Calculated properties

| Crystal | Space group | Theory | Remark | Result |
|---|---|---|---|---|
| Au5Lu3 | #189 | OFR2 | - | unit cell volume 164.1 Å³; number of formula units Z 1 |
| InAu4Ca5 | #123 | DFT-r2SCAN | - | unit cell volume 244.4 Å³; number of formula units Z 1; volume per atom 24.44 Å³ |
| RhRuCaC2 | #119 | r2SCAN+SOC | - | volume of the unit cell 140.4 Å³; number of atoms in the cell 10 |
| Bi2Ge3O9 | #176 | r2SCAN+D3 | - | unit cell volume 413.0 Å³; number of atoms in the cell 28 |
| Y8C3O | #166 | r2SCAN+rVV10 | - | cell volume (hexagonal axes) 792.7 Å³; number of atoms in the cell 36 |
| TiSc2SrO6 | #155 | rigid-ion Morse (force field) | - | volume of the unit cell (hexagonal axes, Z = 3) 383.2 Å³ |
| Zn2Lu | #191 | DFT-r2SCAN | - | conventional cell volume (Z = 1) 55.79 Å³ |
| MgLaYAl | P4/nmm | DFT-PBEsol | - | volume of the unit cell 210.8 Å³; number of atoms in the cell 8 |
| Hf2GeN | P63/mmc | DFT-r2SCAN | - | unit cell volume 121.4 Å³; number of formula units Z 2 |
| MnHfAs | #62 | DFT-r2SCAN | - | unit cell volume 191.2 Å³; number of atoms in the cell 12 |
| Ga2Cu3Mn3 | #160 | DFT-r2SCAN | - | volume of the unit cell (hexagonal axes) 317.8 Å³; number of atoms in the cell 24; volume per atom 13.24 Å³ |
| InOsBa2O6 | #225 | HSEsol | not the ground state | unit cell volume (40 atoms) 539.9 Å³; volume per atom 13.50 Å³ |